compound	symmetry	theory	real part ε1 of the complex permittivity for 633 nm light	dielectric loss factor ε″ at 633 nm wavelength
Mg2NiIn3	Cmcm	r²SCAN	-5.1	34